{"compound": "zinc-blende GaAs", "space_group": "F-43m, #216", "method": "HSEsol", "volume of the unit cell [Å³]": 178.3, "number of formula units Z": 4}
{"compound": "Au2Nb", "space_group": "Cmmm, #65", "method": "r²SCAN+SOC", "volume of the unit cell (Z = 2) [Å³]": 102.6}
{"compound": "NbReS3Se", "space_group": "P3m1", "method": "rVV10", "volume of the unit cell [Å³]": 118.4, "number of atoms in the cell": 6}
{"compound": "V4TiO8", "space_group": "C2/m", "method": "MACE-MPA-0 (machine-learned potential)", "remark": "not the ground state", "volume of the unit cell (26 atoms) [Å³]": 296.2, "volume per atom [Å³]": 11.39}
{"compound": "Rh2SrB2N", "space_group": "I4/mmm, #139", "method": "r²SCAN", "volume of the unit cell (12 atoms) [Å³]": 150.5, "volume per atom [Å³]": 12.54}
{"compound": "CdGeO3", "space_group": "R-3c, #167", "method": "r²SCAN", "volume of the unit cell (hexagonal axes, 30 atoms) [Å³]": 311.3}
{"compound": "Ca4OS3", "space_group": "Pmn21, #31", "method": "r²SCAN", "volume of the unit cell [Å³]": 401.8, "number of atoms in the cell": 16, "volume per atom [Å³]": 25.11}
{"compound": "Cd2SeTe", "space_group": "P-4m2, #115", "method": "GGA-PBEsol", "volume of the unit cell [Å³]": 124.6, "number of formula units Z": 1}